Computed values

* M-type LuTaO4 (space group C2/c): r2SCAN meta-GGA mean linear thermal expansion (1000 K) 8.9 ppm/K
* SrCs2H4 (space group #139): HSE06 hybrid DFT calculated least direct gap 3.84 eV, calculated band gap with spin-orbit coupling 3.83 eV